Q: What does r²SCAN give for SrScPt2Ga4 [Amm2, #38]?
A: The distance to the convex hull is 108 meV atom⁻¹, the cohesive energy of the solid is 4.37 eV per atom, the Fermi-level density of states is 0.49 per eV per atom, the bare Sommerfeld coefficient is 9.28 mJ/(mol K²), the theoretical density is 8.93 g/cm³ and the SOC-corrected formation energy is -0.790 eV per atom.

Task: estimate the r²SCAN+rVV10 result for Sr2RhAs [Amm2, #38].
Answer: distance to the convex hull 132 meV atom⁻¹, cohesive energy of the solid 4.01 eV per atom, Fermi-level density of states 0.32 per eV per atom, bare Sommerfeld coefficient 3.04 mJ/(mol K²) and theoretical density 5.45 g/cm³

Q: What does r²SCAN+rVV10 give for PbTe3 [P4/mmm, #123]?
A: The distance to the convex hull is 63 meV atom⁻¹, the cohesive energy of the solid is 2.84 eV per atom, the Fermi-level density of states is 0.34 per eV per atom, the bare Sommerfeld coefficient is 3.24 mJ/(mol K²), the theoretical density is 7.40 g/cm³ and the SOC-corrected formation energy is -0.144 eV per atom.

Task: estimate the r²SCAN+rVV10 result for NbBSe [R-3m].
Answer: distance to the convex hull 0.0 meV atom⁻¹, cohesive energy of the solid 6.19 eV per atom, Fermi-level density of states 0.20 per eV per atom, bare Sommerfeld coefficient 1.41 mJ/(mol K²) and theoretical density 6.68 g/cm³

Q: What does r²SCAN give for BaNiAuSn2 [P4/nmm, #129]?
A: The distance to the convex hull is 70 meV atom⁻¹, the cohesive energy of the solid is 3.83 eV per atom, the Fermi-level density of states is 0.52 per eV per atom, the bare Sommerfeld coefficient is 6.10 mJ/(mol K²), the theoretical density is 8.77 g/cm³ and the SOC-corrected formation energy is -0.509 eV per atom.

Q: What does r²SCAN give for La2Mg4RhPd [Amm2, #38]?
A: The distance to the convex hull is 0.0 meV atom⁻¹, the cohesive energy of the solid is 3.54 eV per atom, the Fermi-level density of states is 0.60 per eV per atom, the bare Sommerfeld coefficient is 11.36 mJ/(mol K²) and the theoretical density is 5.18 g/cm³.

Task: estimate the r²SCAN+rVV10 result for Y4GeSbTe2 [P2/m, #10].
Answer: distance to the convex hull 6 meV atom⁻¹, cohesive energy of the solid 5.15 eV per atom, Fermi-level density of states 0.25 per eV per atom, bare Sommerfeld coefficient 4.72 mJ/(mol K²), theoretical density 5.88 g/cm³ and SOC-corrected formation energy -1.491 eV per atom

Task: estimate the r²SCAN+U result for CuRu2O6 [C2, #5].
Answer: distance to the convex hull 23 meV atom⁻¹, Fermi-level density of states 0.16 per eV per atom, bare Sommerfeld coefficient 3.42 mJ/(mol K²) and theoretical density 6.62 g/cm³

Q: What does r²SCAN give for Y3Mg4 [I4/mmm]?
A: The distance to the convex hull is 59 meV atom⁻¹, the cohesive energy of the solid is 2.79 eV per atom, the Fermi-level density of states is 0.78 per eV per atom, the bare Sommerfeld coefficient is 12.81 mJ/(mol K²) and the theoretical density is 3.17 g/cm³.

Task: estimate the r²SCAN result for SrCrRuP2 [I-4m2, #119].
Answer: distance to the convex hull 0.0 meV atom⁻¹, cohesive energy of the solid 4.58 eV per atom, Fermi-level density of states 0.32 per eV per atom, bare Sommerfeld coefficient 3.75 mJ/(mol K²) and theoretical density 5.43 g/cm³

Q: What does r²SCAN give for HfFeCoSi2 [I-4m2, #119]?
A: The distance to the convex hull is 35 meV atom⁻¹, the cohesive energy of the solid is 5.60 eV per atom, the Fermi-level density of states is 0.47 per eV per atom, the bare Sommerfeld coefficient is 5.55 mJ/(mol K²), the theoretical density is 8.79 g/cm³ and the SOC-corrected formation energy is -0.576 eV per atom.

Q: What does r²SCAN give for Sc5Ru3 [P63/mcm, #193]?
A: The distance to the convex hull is 93 meV atom⁻¹, the cohesive energy of the solid is 5.33 eV per atom, the Fermi-level density of states is 0.67 per eV per atom, the bare Sommerfeld coefficient is 12.72 mJ/(mol K²) and the theoretical density is 5.82 g/cm³.

Task: estimate the r²SCAN result for YCu2Al5 [Immm, #71].
Answer: distance to the convex hull 12 meV atom⁻¹, cohesive energy of the solid 4.11 eV per atom, Fermi-level density of states 0.27 per eV per atom, bare Sommerfeld coefficient 5.04 mJ/(mol K²) and theoretical density 4.37 g/cm³

Task: estimate the r²SCAN result for La6CuAg5 [Cmmm].
Answer: distance to the convex hull 21 meV atom⁻¹, cohesive energy of the solid 3.72 eV per atom, Fermi-level density of states 0.79 per eV per atom, bare Sommerfeld coefficient 22.3 mJ/(mol K²) and theoretical density 7.31 g/cm³

Task: estimate the r²SCAN+rVV10 result for KCdPu2Br8 [P2/m, #10].
Answer: distance to the convex hull 99 meV atom⁻¹, cohesive energy of the solid 3.46 eV per atom, Fermi-level density of states 0.52 per eV per atom, bare Sommerfeld coefficient 14.8 mJ/(mol K²), theoretical density 5.17 g/cm³ and SOC-corrected formation energy -1.631 eV per atom

Task: estimate the r²SCAN result for Ca3Ce2PaN6 [C2/m, #12].
Answer: distance to the convex hull 9 meV atom⁻¹, cohesive energy of the solid 5.73 eV per atom, Fermi-level density of states 0.55 per eV per atom, bare Sommerfeld coefficient 15.5 mJ/(mol K²), theoretical density 6.26 g/cm³ and SOC-corrected formation energy -1.630 eV per atom